First-principles data

[r2SCAN] CsCl-type thorium monoantimonide: conventional cell volume (2 atoms) = 57.70 Å³
[PBE] rock-salt erbium antimonide: unit cell volume (Z = 4) = 243.5 Å³
[optB88-vdW] TiS₂ (titanium disulfide) in P3̄m1: volume of the conventional unit cell = 57.57 Å³, number of atoms in the cell = 3
[PET-OMAD-S (machine-learned potential)] Sn₂Pb₂Cu in Ccc2: conventional cell volume (Z = 4) = 501.6 Å³
[r2SCAN] Cr₁₂Fe₃S₂₀ in P1̄: unit cell volume (Z = 1) = 592.5 Å³, volume per atom = 16.93 Å³
[r2SCAN] antiperovskite Sc3InC in Pm-3m: cell volume V (5 atoms) = 93.75 Å³
[r2SCAN] Pd₃AgNb₆ in Amm2: unit cell volume = 339.9 Å³, number of formula units Z = 2
[WC] Au₄Rh₃Ru in C222: conventional cell volume (16 atoms) = 246.3 Å³, volume per atom = 15.39 Å³
[r²SCANh] BeCa₂Sb₂ in I4̄2d: volume of the conventional unit cell (Z = 4) = 521.4 Å³
[OFR2] ZnMg₅Te₆ in P3̄1m: unit cell volume (12 atoms) = 301.0 Å³
[SevenNet-l3i5 (machine-learned potential)] Ga₂LuLaO₆ in I4̄2m: cell volume = 230.0 Å³, number of formula units Z = 2
[PET-OMat-S (machine-learned potential)] SnS₂ (tin disulfide) in I4̄2d (remark: doubtful: it relaxed to a cell whose proportions differ from the given one's by over 8%): unit cell volume (Z = 4) = 370.6 Å³, volume per atom = 30.88 Å³